Calculated properties

| crystal | space group | method | result |
|---|---|---|---|
| LiBa2RuO6 | Fm-3m | SevenNet-0 (machine-learned potential) | unit cell volume 542.9 Å³; number of formula units Z 4; volume per atom 13.57 Å³ |
| ZnHg3S4 | #38 | LDA | cell volume V 389.3 Å³; number of formula units Z 2 |
| scandium iodide | #176 | r²SCAN | unit cell volume (8 atoms) 364.2 Å³; volume per atom 45.53 Å³ |
| CaZrB4 | #191 | r²SCAN | volume of the conventional unit cell (6 atoms) 67.31 Å³ |
| fluorite-type Al2Cu | - | GGA-PBEsol | unit cell volume 189.0 Å³; number of formula units Z 4 |
| Y4SeTe2 | R-3m | MACE-MPA-0 (machine-learned potential) | cell volume (hexagonal axes, 21 atoms) 608.3 Å³ |
| Mg2Hf | #139 | r²SCAN | cell volume V (Z = 2) 130.0 Å³ |
| HfFeNiSi2 | I-4m2 | HSE | unit-cell volume 131.3 Å³; number of atoms in the cell 10; volume per atom 13.13 Å³ |